First-principles data

Calculations on monoclinic InPtPd (P21/m) with r²SCAN yield a shortest Pd–In distance of 2.74 Å and a shortest Pt–In distance of 2.80 Å.
With r2SCAN with hybrid band edges, we obtain for the GaN/amorphous P0.8Ta0.2O2.5 interface (remark: a learned potential made the glass; this method failed a lab check: barrier for electrons) a conduction band lineup (P0.8Ta0.2O2.5 measured from GaN) of 3.349 eV.
With PET-OMAD-S (machine-learned potential), we obtain for Be4IrIn (F-43m) (remark: without LO-TO splitting) a highest phonon wavenumber at q = 0 (without LO–TO splitting) of 653 1/cm.
Calculations on rhombohedral InTl2ScCl6 (R3) (+1.5% uniaxial strain along [1-100]) with HSE06 yield a calculated energy gap of 3.67 eV.
With r²SCAN, we obtain for CuMgPt2O6 (Cmmm) a distance to the convex hull of 0.0 meV/atom, a cohesive energy per atom of 4.57 eV atom⁻¹, a crystal density of 8.80 g/cm3 and a ΔHf (incl. SOC) of -1.181 eV atom⁻¹.
With rVV10, we obtain for NbWSSe3 (P3m1) (+0.8% biaxial strain in the (0001) plane) a lowest zone-center optical phonon frequency (negative if imaginary) of 20.55 1/cm.
With r2SCAN+U, we obtain for inverse trirutile WCr2O6 (at 300 K) a phonon frequency below which 50% of the heat is carried for a grain size of 100 nm of 115 1/cm and a phonon frequency below which 90% of the heat is carried for a grain size of 100 nm of 303 1/cm.
Calculations on trigonal BiGaBa (P3m1) with r2SCAN+rVV10 yield a distance to the convex hull of 59 meV/atom, a cohesive energy per atom of 3.35 eV atom⁻¹, a crystal density of 6.91 g/cm3 and a ΔHf (incl. SOC) of -0.727 eV atom⁻¹.
With r2SCAN+SOC, we obtain for electrons as charge carriers in orthorhombic GeRuS (Pmn21) (remark: The undoped crystal's own electrons and holes change the coefficient by 10 μV/K or more up to 10¹⁸ per cm³ at 600 K and up to 10¹⁹ at 900 K, and the second set's often at heavier doping and lower temperature too. Those values hang on the gap, and on giving electrons and holes the same relaxation time. r2SCAN usually makes a gap too narrow. HSE06 gives these bands a gap of 1.34 eV) a Seebeck coefficient at 900 K and a carrier concentration of 1e+18 cm⁻³ of -176 μV K⁻¹, a Seebeck coefficient at 900 K and a carrier concentration of 1e+19 cm⁻³ of -424 μV K⁻¹, a Seebeck coefficient at 900 K and a carrier concentration of 1e+20 cm⁻³ of -367 μV K⁻¹ and a Seebeck coefficient at 900 K and a carrier concentration of 1e+21 cm⁻³ of -184 μV K⁻¹.
Calculations on Ba3Zn2In2Sn4 (P-3m1) with r²SCAN yield an In 5p orbital occupancy per atom of 1.9, a DOS-weighted average of E − EF over occupied In 5p states of -3.61 eV, a Sn 5s orbital occupancy per atom of 1.6, a DOS-weighted average of E − EF over occupied Sn 5s states of -7.25 eV, a Sn 5p orbital occupancy per atom of 3.7 and a DOS-weighted average of E − EF over occupied Sn 5p states of -2.02 eV.
Calculations on hexagonal Ni11Y3Ge4 (P63/mmc) with r²SCAN yield an electronic DOS at the Fermi energy of 0.83 per eV per atom.
Calculations on Rh3Bi2Te2 (P21/c) with r²SCAN yield an electronic DOS at the Fermi energy of 0.76 per eV per atom.
Calculations on stannite InZn2CuS4 with GW (G₀W₀@r2SCAN) yield a renormalisation factor Z at the valence-band maximum of 0.71 and a QP renormalization factor Z_CBM of 0.80.
With r²SCAN, we obtain for tetragonal Ga7MgBa2 (P-4m2) (remark: metallic, and in good metals electrons carry most of the heat) a bulk modulus divided by modulus of rigidity of 1.42, a longitudinal acoustic velocity of 4.13 km s⁻¹, a vt of 2.49 km s⁻¹, a Debye-averaged speed of sound of 2.75 km s⁻¹, a Debye temperature of 288 K and a minimum lattice thermal conductivity κ_min of 0.63 W m-1 K-1.
Calculations on the (001) surface of BaNiS2 (P4/nmm) (ending in S over Ba) with r²SCAN yield a surface energy γ of 0.33 J m-2.
With r2SCAN0, we obtain for trigonal MoY7Lu8O24 (P-3m1) an atomic volume of 14.3 Å^3/atom.